Calculated properties

rhombohedral CaY2ZrO6 (space group R3), Y vacancy, site 3a: 0 0 0.72 | r²SCAN with HSE06 band edges | unpaired-electron count n_unp at a net charge of +1: 0.00 | unpaired-electron count n_unp at a net charge of 0: 1 | unpaired-electron count n_unp at a net charge of -1: 0.00 | unpaired-electron count n_unp at a net charge of -2: 1 | unpaired-electron count n_unp at a net charge of -3: 0.00
GaS (space group P-6m2), P on S's site, site 2i at 2/3 1/3 0.15 | r²SCAN+rVV10 with HSE06 band edges | unpaired-electron count n_unp at a net charge of 0: 1 | unpaired-electron count n_unp at a net charge of -1: 0.00
monoclinic ordered AgInSe0.5S1.5 (space group C2), In vacancy | r²SCAN+rVV10 with HSE06 band edges (remark: further charges may be stable) | unpaired-electron count n_unp at a net charge of +2: 1 | unpaired-electron count n_unp at a net charge of +1: 0.00 | unpaired-electron count n_unp at a net charge of 0: 1 | unpaired-electron count n_unp at a net charge of -1: 0.00
orthorhombic black phosphorus, interstitial H atom | r²SCAN+rVV10 with HSE06 band edges | unpaired-electron count n_unp at a net charge of +1: 0.00 | unpaired-electron count n_unp at a net charge of 0: 1